DFT results

With vdW-DF-cx, we obtain for hexagonal Ni$_{3}$AuSn$_{2}$ (P6$_{3}$/mmc, No. 194) (remark: doubtful: it includes the strain energy of another functional's geometry) an energy relative to the P6/mmm ordering with 67% unlike pairs of -66.19 meV/atom.